DFT-r2SCAN run on Ag₃PSe₄ [P4̄3m], in the unit cell of Ag₃PS₄ finished: mean NN distance = 2.301 Å, first-shell ⟨d⟩ at the Se site = 2.178 Å
r2SCAN+rVV10 run on silver ruthenium chloride (Ag₃RuCl₆) [P3̄1c] finished: formation energy = -0.72 eV atom⁻¹
DFT-r2SCAN run on ordered Hf₀.₅Zr₀.₅Ga₃ [P4/mmm] finished: ⟨ε2^inter⟩ (800–2500 nm) = 38
r2SCAN+SOC run on ZnInAsTe [R3m], electrons (remark: The undoped crystal's own electrons and holes change the coefficient by 10 μV/K or more up to 10¹⁸ per cm³ at 900 K, and the second set's often at heavier doping and lower temperature too. Those values hang on the gap, and on giving electrons and holes the same relaxation time. r2SCAN usually makes a gap too narrow. HSE06 gives these bands a gap of 0.81 eV) finished: peak relaxation-time-normalized power factor at room temperature = 0.86 ×10¹⁰ W/(m K² s), peak relaxation-time-normalized power factor at 600 K = 2.4 ×10¹⁰ W/(m K² s), peak relaxation-time-normalized power factor at 900 K = 4.9 ×10¹⁰ W/(m K² s)
SCAN+rVV10 run on barium bismuth bromide (Ba₂BiBr) [R3̄m] finished: hole effective mass (harmonic mean over directions) = 0.506 mₑ
DFT-PBEsol run on BeZnSeTe [Pmm2], under biaxial strain of -3% in the (010) plane, other dimensions fixed finished: E(ε) − E(0) = 19.86 meV per atom, average in-plane normal stress (+ tensile, − compressive) = -5.093 GPa
r2SCAN+rVV10 run on rubidium gold oxide (Rb₅Au₃O₂) [Pbam], 300 K finished: frequency ω at which the normalized cumulative κL of 100 nm grains reaches 50% = 42 cm-1, frequency ω at which the normalized cumulative κL of 100 nm grains reaches 90% = 132 cm-1
DFT-HSE06 run on tantalum niobium chromium nitride (TaNb₂CrN₂) [P4/nmm], manganese substituting for chromium (Mn_Cr), 1-in-8 replacement finished: electronic density of states near the Fermi level (within about 0.4 eV) = 0.393 states/eV per atom
DFT-HSE06 run on 2H-GaS, missing sulfur atom (v_S) (remark: further charges may be stable) finished: transition level ε(0/-1) measured from the VBM = 1.81 eV, transition level ε(0/-1) measured down from the CBM = 0.52 eV, transition level ε(-1/-2) measured from the VBM = 2.27 eV, transition level ε(-1/-2) measured down from the CBM = 0.06 eV
r2SCAN+SOC run on Fe2CoPdN [P4/mmm] finished: magnetic polarization J (spin only) = 1.61 T
DFT-r2SCAN run on zinc gallium arsenide (ZnGa₃As₄) [I4̄2m] finished: volume-normalized absorption cross section of a small nanosphere in water (400–700 nm) = 5.2 μm²/μm³, volume-normalized absorption cross section of a small nanosphere in water (700–1350 nm) = 16 μm²/μm³
r2SCAN+rVV10 run on strontium platinum antimonide (SrPtSb₂) [Cmcm] finished: ε1 at 633 nm = 0.48, imaginary part of the dielectric function at 633 nm = 12
r2SCAN+D3(BJ) run on Ti2NbVO8 [Immm], Zr substituting for Ti, 1 in 8 (remark: doubtful: it includes the strain energy of another functional's geometry) finished: substitutional energy = -0.85 eV
DFT-HSE06 run on ordered Ge₀.₅Si₀.₅O₂ [P222₁] finished: calculated E_gap = 6.52 eV
r2SCAN+U run on barium iron oxide (Ba₂Fe₃O₈) [P1̄], 300 K finished: lattice thermal conductivity κL = 3.3 W/mK, lattice thermal conductivity without isotope scattering = 3.3 W/mK, lattice thermal conductivity of a polycrystal with 100 nm grains = 2.5 W/mK, lattice component of thermal diffusivity = 1.4 mm²/s, CV/V = 2.33 MJ/(m³ K), heat-capacity-weighted anharmonic phonon linewidth as a percentage of frequency = 3.1
DFT-HSE06 run on potassium cobalt bromide (K₂CoBr₄) [P2₁/m] finished: size of the largest magnetic moment inside any cobalt atomic sphere = 2.60 μB
DFT-r2SCAN run on YbAuIn intermetallic [P6̄2m] finished: crystal density = 11.66 g/cm³, ΔE vs. competing phases = -43 meV per atom, cohesive energy = 3.42 eV atom⁻¹
r2SCAN+rVV10 with HSE06 band edges run on P21/c MoO2(010) on P63/mmc MoTe2(0001) (remark: this method failed a lab check: a barrier's change between two metals on one substrate) finished: Ec − EF at the interface = 0.99 eV, EF − Ev at the interface = 0.22 eV
rev-vdW-DF2 run on P₂S [P2₁/m] finished: lowest Γ-point phonon frequency excluding acoustic modes (imaginary reported as negative) = 117.0 cm-1
MS-B86bl run on cesium lithium manganese telluride (CsLiMnTe₂) [I4̄m2] (remark: not the ground state) finished: magnetic moment per atom = 1.00 μ_B/atom
DFT-r2SCAN run on PrPt4B [P6/mmm], (0001) surface, ending in 3 Pt over PrB2 and, on the other side, ending in PrPt2 over 3 Pt finished: average surface formation energy = 1.57 J m-2, mean tensile surface stress τ (in-plane average) = 2.1 N/m
r2SCAN+rVV10 run on Cs2SrPa2S7 [I4/mmm] finished: shortest Pa–S bond length = 2.49 Å, shortest Sr–S bond length = 3.45 Å, shortest Cs–S bond length = 3.52 Å
DFT-r2SCAN run on lanthanum gallium selenide (LaGaSe₂) [Pm], (001) surface plane (remark: may be polar) finished: surface energy per unit area = 0.62 J m-2
DFT-r2SCAN run on Y₃O₃S [R3̄] finished: in-plane (ab) hole effective mass = 3.0 mₑ, hole effective mass along the c axis = 6.9 mₑ
DFT-r2SCAN run on Ba3Ir2O7 [I4/mmm] finished: wavelength of the dip in reflectivity = 400 nm, R_min at the reflectivity dip = 13 %
DFT-r2SCAN run on cerium protactinium sulfide (Ce₄PaS₁₀) [I4/m] finished: density of states at the Fermi level = 0.70 per eV per atom
DFT-r2SCAN run on LaBS₃ [P2₁/m] finished: rms atomic displacement of lanthanum per Cartesian direction at 0 K = 0.041 Å, rms atomic displacement of boron per Cartesian direction at 0 K = 0.061 Å, rms atomic displacement of sulfur per Cartesian direction at 0 K = 0.058 Å
r2SCAN with HSE06 band edges run on film of La₂Ni₃ on GaAs(100) (remark: this method failed its lab check) finished: Ec − EF at the interface = 0.31 eV, EF − Ev at the interface = 0.91 eV
DFT-r2SCAN run on copper iridium fluoride (CuIrF₆) [P1̄] finished: average phonon frequency = 295 cm-1, Debye temperature from the mean lattice vibrational frequency = 567 K, largest phonon band gap = 75 cm-1, zero-point vibrational energy (ZPVE) = 54.9 meV per atom, cv at 298 K = 0.444 J g⁻¹ K⁻¹
DFT-r2SCAN run on lithium copper thorium selenide (LiCuThSe₃) [Cmcm] finished: Li-site Vzz = -0.044 ×10²¹ V/m², electric field gradient asymmetry η at the lithium nucleus = 0.85, magnitude of the Li quadrupole coupling constant = 0.042 MHz, highest nuclear quadrupole resonance frequency of lithium = 0.024 MHz, Cu-site Vzz = 0.36 ×10²¹ V/m², electric field gradient asymmetry η at the copper nucleus = 0.51
r2SCAN+rVV10 run on ordered Mg₀.₅Hg₀.₅Br₂ [R3̄m] finished: effective mass of electrons in the (001) plane = 0.62 mₑ, me*[001] = 2.0 mₑ
DFT (LDA) run on ordered Cd₀.₈Zn₀.₂Te [I4̄m2] finished: hole effective mass (harmonic mean over directions) = 0.142 mₑ